First-principles data

Task: estimate the DFT-r2SCAN result for Fr2EuP2O7 [C2/c].
Answer: CBM effective mass 0.41 m0

Task: estimate the DFT-r2SCAN result for triclinic Hf$_{2}$ON$_{2}$ [No. 1].
Answer: CBM effective mass 0.70 m0

Task: estimate the rVV10 result for monoclinic C$_{4}$H$_{12}$Ag$_{2}$N$_{4}$O$_{8}$Pt [No. 14] (at a pressure of 1 GPa).
Answer: CBM effective mass 1.75 m0

Task: estimate the DFT-r2SCAN result for cubic CaRh$_{2}$O$_{4}$ [No. 227].
Answer: CBM effective mass 1.10 m0

Q: What does DFT-r2SCAN give for monoclinic Ba$_{7}$Ir$_{6}$O$_{19}$ [No. 12]?
A: The CBM effective mass is 3.10 m0.

Q: What does r2SCAN+rVV10 give for orthorhombic vanadium diselenide (VSe$_{2}$) [No. 64]?
A: The CBM effective mass is 1.30 m0.

Q: What does r2SCAN+U+rVV10 give for TlCaVBr6 [C2/c]?
A: The CBM effective mass is 3.30 m0.

Q: What does DFT-r2SCAN give for monoclinic LiAgCuF$_{6}$ [No. 15]?
A: The CBM effective mass is 3.10 m0.

Task: estimate the r2SCAN+rVV10 result for orthorhombic Cs$_{2}$Hg$_{3}$S$_{4}$ [No. 72].
Answer: CBM effective mass 0.33 m0